Computed values

Crystal  Symmetry  Theory  Remark  Magnetic moment [μB per formula unit]
PbBr₂  P3̄m1, no. 164  r2SCAN+rVV10  -  0.00
Na₆MnO₅  I4mm, no. 107  PBE+U  another spin order may be lower  3.0
NbAsO4  P21/c  r2SCAN+D3  -  0.00
clinopyroxene LiCrGe₂O₆  P2₁/c, no. 14  r2SCAN+rVV10  in its own antiferromagnetic order  0.00